Computed values

Ga<sub>3</sub>AlPAs<sub>3</sub> in R3m, rhombohedral, at p = 4 GPa by GFN1-xTB (tight binding) (remark: without LO-TO splitting) → highest optical phonon frequency at Γ 372 1/cm
BaInSn<sub>6</sub> in Amm2, orthorhombic by r2SCAN meta-GGA → imaginary part of the interband dielectric function at 0.5 eV 138, imaginary part of the interband dielectric function at 0.75 eV 97, imaginary part of the interband dielectric function at 1 eV 70, imaginary part of the interband dielectric function at 1.25 eV 48, imaginary part of the interband dielectric function at 1.5 eV 35, imaginary part of the interband dielectric function at 2 eV 23
NbI<sub>4</sub> in Cmc2<sub>1</sub>, orthorhombic, Va<sub>I</sub>, 8b (0.24, 0.24, 0.84) by r2SCAN+rVV10 with HSE06 band edges → zero-phonon line for hole capture in charge state 0 0.64 eV, d<sub>FC</sub> (hole capture, initial charge state 0) 0.10 eV, vertical emission energy for radiative hole capture by the 0 state 0.54 eV, emission FWHM at room temperature for hole capture in charge state 0 0.17 eV
MnGeBr<sub>4</sub> in C2/m, monoclinic by r2SCAN+U+rVV10 → Mn 3d PDOS per atom integrated over occupied states 5.2, VBM-referenced center of mass of the occupied Mn 3d partial DOS -3.70 eV, Ge 4s PDOS per atom integrated over occupied states 2.0, VBM-referenced center of mass of the occupied Ge 4s partial DOS -6.18 eV, Ge 4p PDOS per atom integrated over occupied states 1.6, Br 4p PDOS per atom integrated over occupied states 5.4
Fd-3m PrMg2(110) on I-42d AgGaS2(101) by r2SCAN+rVV10 → shortest interatomic distance across the interface 2.43 angstrom, interface dipole potential step ΔV -0.98 eV
AgAu<sub>6</sub>Zn<sub>4</sub> in I-42m, tetragonal by r2SCAN meta-GGA → (ρλ)_max (worst transport axis) 16.4 ×10⁻¹⁶ Ω m²
SrAg in Pnma, orthorhombic, (101) surface, Ag termination above 3 Sr by r2SCAN meta-GGA → surface energy 0.48 J/m²
Cu<sub>2</sub>HgBrCl<sub>2</sub>I in P1, triclinic by DD-RSH-CAM → calculated energy band gap 2.86 eV
HfO2 in Pca21, interstitial H, in the growth that favours it most by r2SCAN with HSE06 band edges → E<sub>f</sub>(q = +1, E<sub>F</sub> = E<sub>VBM</sub>) -1.76 eV, E<sub>f</sub>(q = -1, E<sub>F</sub> = E<sub>VBM</sub>) 6.04 eV
Al<sub>8</sub>N<sub>4</sub>AsP<sub>3</sub> in Cm, monoclinic, uniaxial strain ∥ [010]: +2.25% by r2SCAN meta-GGA → ΔE vs. the undeformed cell 4.618 meV per atom, tension-positive uniaxial stress 4.395 GPa
tetragonal Cu<sub>2</sub>CdSnTe<sub>4</sub>(101)/cubic GaP(110) heterojunction by r2SCAN+rVV10 with HSE06 band edges → valence band offset ΔE<sub>v</sub> (positive if lower in GaP) 0.84 eV, conduction band offset ΔE<sub>c</sub> (positive if lower in GaP) -0.86 eV
stannite-type Cu<sub>2</sub>MgSnS<sub>4</sub>, Va<sub>Sn</sub> by HSE06 hybrid DFT → (−1/−2) defect level above the top of the valence band 1.20 eV, (−1/−2) defect level below the bottom of the conduction band 0.28 eV